First-principles data

[r2SCAN meta-GGA] rhombohedral SrPd2Cd (R-3m): net magnetic moment = 0.0 μB/atom
[GGA-PBEsol] orthorhombic Fe2GeSi (Pmn2_1), (010) face, slab thickness = 5.5 Å: net magnetic moment = 1.0 μB/atom
[r²SCAN+rVV10] triclinic Rb3AsTe3 (P-1): net magnetic moment = 0.0 μB/atom
[r2SCAN meta-GGA] tetragonal RbFeF3 (I4/mcm): net magnetic moment = 0.0 μB/atom; vs expt.: RbFeF3 (phase not stated): saturation moment per atom 0.103 μB (1.46 K, weak spontaneous moment)